Formula & Symmetry & System & Method & min. optical phonon freq. at Γ (imag. as negative) [cm⁻¹] \\
\hline
Ba2SeH2 & #139 & +1% biaxial strain parallel to (100), zero out-of-plane strain & PET-OMat-S+D3(BJ) (machine-learned potential) & 66.86 \\
Ta4Co & #87 & - & MACE-MPA-0 (machine-learned potential) & 88.63 \\